Computed values

Calculations on monoclinic BaAsS3 [P2_1/c] (calculated at 300 K) with r2SCAN+rVV10 yield a lattice thermal conductivity (kL) of 1.3 W/m-K, an isotopically pure lattice thermal conductivity of 1.3 W/m-K, a lattice thermal conductivity including grain-boundary scattering (100 nm grains) of 0.89 W/m-K, a lattice component of thermal diffusivity of 0.95 mm²/s, a constant-volume heat capacity of 1.39 MJ/(m³ K) and an anharmonic phonon line width in % of frequency (heat-capacity-weighted average) of 2.7.
With DFT-LDA, we obtain for Hf2PdSi2 [Immm] (at 3 GPa) a cell volume per atom of 15.6 Å3/atom.
With r2SCAN meta-GGA, we obtain for orthorhombic ZrMnNi [Amm2] a Zr 4d orbital occupancy per atom of 3.2, a band center ε_4d − EF of occupied Zr states of -2.13 eV, a Mn 3d orbital occupancy per atom of 5.7, a band center ε_3d − EF of occupied Mn states of -2.47 eV, a Ni 3d orbital occupancy per atom of 8.8 and a band center ε_3d − EF of occupied Ni states of -2.32 eV.
Calculations on TiV2O4 [Fd-3m] (at 300 K) with r2SCAN+U yield a phonon frequency at which cumulative κ_lat reaches 50% of the total of 93 cm⁻¹ and a phonon frequency at which cumulative κ_lat reaches 90% of the total of 209 cm⁻¹.
Calculations on Gd2BiO2 [I4/mmm] (+4.5% shear strain between [001] and [100]) with HSE06 hybrid DFT yield a D(E) averaged from about 0.2 eV below to about 0.2 eV above EF of 0.107 states/eV per atom, a spin polarization P close to the Fermi level of -1.47 %, a maximum atom-resolved spin moment of 6.931 Bohr magnetons, a ΔE vs. the undeformed cell of 2.991 meV/atom and a shear component of the stress tensor of 1.020 GPa.
Calculations on rhombohedral BiAlO3 [R-3] with r2SCAN+rVV10 yield a phonon contribution to the Helmholtz free energy (T = 50 K) of 73 meV/atom, a phonon contribution to the Helmholtz free energy (T = 100 K) of 71 meV/atom, a phonon contribution to the Helmholtz free energy (T = 200 K) of 62 meV/atom, a phonon contribution to the Helmholtz free energy (T = 298 K) of 46 meV/atom, a phonon contribution to the Helmholtz free energy (T = 600 K) of -37 meV/atom and a phonon contribution to the Helmholtz free energy (T = 1000 K) of -202 meV/atom.
With r2SCAN with HSE06 band edges, we obtain for a native Ga interstitial (Ga_i) in alpha-Ga4GeO8 [C2/m] (remark: further charges may be stable) a zero-phonon line energy E_ZPL for capture of a hole by the defect with charge +1 of 2.76 eV, a relaxation energy E_rel (hole capture, initial charge +1) of 1.20 eV, a PL band maximum ħω_max for radiative capture of a VBM hole in charge state +1 of 1.56 eV and a FWHM at 300 K of the luminescence from hole capture by a centre of charge +1 of 0.67 eV.
With r2SCAN meta-GGA, we obtain for orthorhombic MgPdZn [Imma] a cell volume per atom of 16.1 Å3/atom.
With HSE06 hybrid DFT, we obtain for cubic rubidium sulphide a computed Eg^dir of 3.28 eV.
Calculations on monoclinic Rb2TlYF6 [P2_1/c] with r2SCAN meta-GGA yield an electric field gradient Vzz at Y of 1.67 ×10²¹ V/m² and an asymmetry parameter of the electric field gradient at Y of 0.11.
With r2SCAN meta-GGA, we obtain for Sr2MgAu2 [C2/m] an elastic tensor component C46 of 1.2 GPa.
Calculations on tetragonal MgSnSb2 [I-42d] with r2SCAN and r2SCAN+rVV10 yield a largest electro-optic tensor element rij of 7.46 pm/V, a largest EO figure of merit n³r of 305 pm/V and a max. EO figure of merit n³r/εr (εr parallel to the field) of 22.5 pm/V.